Computed values

With vdW-DF-cx, we obtain for Ni2InSb [P-6m2] a volume of the conventional unit cell of 67.99 Å³ and a number of atoms in the cell of 4.
Calculations on Nb4Bi5AgO18 [Pmc21] with HSE yield a conventional cell volume of 780.1 Å³, a number of formula units Z of 2 and a volume per atom of 13.93 Å³.
Calculations on LuAlO3 [I4/mcm] with SevenNet-l3i5 (machine-learned potential) yield a volume of the unit cell (20 atoms) of 199.2 Å³ and a volume per atom of 9.961 Å³.
With MACE-MPA-0+D3(BJ) (machine-learned potential), we obtain for VTaCaO6 [F-43m] a unit cell volume (36 atoms) of 457.4 Å³.
With r2SCAN+U, we obtain for ZnNiSnO9P2 [Pnma] a unit cell volume of 688.2 Å³ and a number of atoms in the cell of 56.
Calculations on Sn2NiY3 [Pnma] with r²SCAN yield a volume of the conventional unit cell of 611.5 Å³, a number of atoms in the cell of 24 and a volume per atom of 25.48 Å³.
Calculations on Ta5Os2B4 [Immm] with GGA-PBE yield a unit cell volume (22 atoms) of 275.9 Å³ and a volume per atom of 12.54 Å³.
Calculations on ZnCuZr [Imma] with r²SCAN yield a unit cell volume of 190.7 Å³ and a number of atoms in the cell of 12.
Calculations on NiPdCaP2 [F222] with HSE yield a unit-cell volume of 307.4 Å³ and a number of formula units Z of 4.
Calculations on CSi9 [R3m] with MACE-MPA-0 (machine-learned potential) yield a cell volume V (hexagonal axes, 30 atoms) of 556.0 Å³.
With r²SCAN, we obtain for Au2ZrSr [P4/mmm] a volume of the unit cell of 94.07 Å³ and a number of atoms in the cell of 4.
With rVV10, we obtain for SnReS3Se [P3m1] a conventional cell volume of 129.3 Å³ and a number of formula units Z of 1.